DFT results

| Formula | Space group | Case | Method | Remark | Result |
|---|---|---|---|---|---|
| NaInO2 | R-3m | - | r²SCAN | - | electron band mass 0.31 m₀ |
| rhombohedral NaBiTeS | R3m, rhombohedral | - | r²SCAN+rVV10 | - | hole effective mass in the ab plane 0.82 m₀; hole mass parallel to the c-axis 2.0 m₀ |
| Sr2AlNbO6 | Fm-3m | - | PBE0 | of the electrons alone, at long wavelengths | n 2.00; Δn 0.000 |
| orthorhombic EuNiIn$_2$ intermetallic | Cmcm, orthorhombic | - | r²SCAN | - | elastic stiffness constant C$_{44}$ 31.4 GPa; elastic stiffness constant C$_{55}$ 58.7 GPa; elastic stiffness constant C$_{66}$ 30.1 GPa |
| La4ScAg5 | P4/mmm | - | r²SCAN | - | reflection dip wavelength λ$_{dip}$ 570 nm; reflectivity at the dip 46 % |
| orthorhombic La$_2$SbTe | Pmmn, orthorhombic | - | r²SCAN+rVV10 | - | elastic stiffness constant C$_{44}$ 18.0 GPa; elastic stiffness constant C$_{55}$ 66.4 GPa; elastic stiffness constant C$_{66}$ 18.4 GPa |
| tetragonal CaGa$_3$Al intermetallic | I4mm, tetragonal | Al 2p, reference: aluminium, in space group 225 | r²SCAN | - | binding energy relative to the Fermi level 72.36 eV; core-level binding energy shift -0.34 eV; initial-state contribution to the core-level shift -0.31 eV; BE shift due to core-hole screening -0.03 eV |
| monoclinic yttrium scandium hafnium arsenide (Y$_2$ScHfAs$_4$) | P2/m, monoclinic | - | r²SCAN | - | zz component of the Sc electric-field-gradient tensor in its principal axis system 0.42 ×10²¹ V/m²; asymmetry parameter of the electric field gradient at Sc 0.64; Sc quadrupolar coupling magnitude 2.22 MHz; highest NQR transition frequency for Sc 0.455 MHz; zz component of the Hf electric-field-gradient tensor in its principal axis system 2.51 ×10²¹ V/m²; asymmetry parameter of the electric field gradient at Hf 0.51 |
| Al–Ba–Hf–Sr–O glass (22.1 at.% Al, 9.2 at.% Ba, 5.4 at.% Hf, 5 at.% Sr and 58.2 at.% O) | - | - | r²SCAN+rVV10 | a learned potential made the glass | mass density (ρ) 4.740 g/cm^3; Young's modulus E 73.509 GPa; average cation coordination number 5.418; average bond length 2.256 Å; energy of formation from the elements -3.308 eV atom⁻¹ |
| 3R-molybdenum diselenide | - | substitutional As impurity at the Se site ($\mathrm{As_{Se}}$), 3a position with (x, y, z) = (0, 0, 0.42) | HSE | - | (0/-1) acceptor level above the valence band 0.08 eV; (0/-1) acceptor level below the conduction band 1.33 eV |
| CsK3ZnSb2 | P63/mmc | - | r²SCAN+rVV10 shifted to the HSE06 gap | - | long-wavelength refractive index 2.45; high-frequency dielectric constant ε$_∞$ 5.98; index of refraction at 589 nm 3.06; birefringence in the long-wavelength limit 0.576; birefringence value (Δn) at λ = 589 nm 1.175; direct absorption onset at α = 1 μm⁻¹ 1.85 eV |
| tetragonal SrAu$_4$Zn$_2$ intermetallic | I4/mmm, tetragonal | - | r²SCAN | - | density of electronic states at ε$_F$ 0.25 per eV per atom |